crystal; system; theory; frequency below which heat is carried in 100 nm grains (50%) [cm-1]; frequency below which heat is carried in 100 nm grains (90%) [cm-1]
huntite-type NdGa3(BO3)4; T = 300 K; r²SCAN; 101; 234